At the r²SCAN level, Tl3BS3 (P21/m) shows a strongest infrared line of 812 cm-1, a strongest infrared line's intensity of 937 km/mol, a total infrared intensity of 3083 km/mol and a highest polar longitudinal frequency of 837 cm-1.
At the r2SCAN and HSE06 level, MnRh2S4 (Fd-3m) shows a strongest infrared line of 334 cm-1, a strongest infrared line's intensity of 310 km/mol, a total infrared intensity of 597 km/mol and a highest polar longitudinal frequency of 346 cm-1.
According to r²SCAN, BaMg2Ga2N4 (Cm) has a strongest infrared line of 459 cm-1, a strongest infrared line's intensity of 1430 km/mol, a total infrared intensity of 8838 km/mol and a highest polar longitudinal frequency of 696 cm-1.
At the r2SCAN+U and HSE06 level, TiTaO4 (P21/c) shows a strongest infrared line of 324 cm-1, a strongest infrared line's intensity of 1286 km/mol, a total infrared intensity of 9438 km/mol and a highest polar longitudinal frequency of 821 cm-1.